Calculated properties

Compound  Space group  Case  Functional  RPBE energy relative to the mixture of competing phases [meV atom⁻¹]
Zr6CoAl2  P-62m, no. 189  compare: mixture  RPBE against the same mixture relaxed again  -21
ScBC  Cmcm  compare: mixture  RPBE against the same mixture relaxed again  103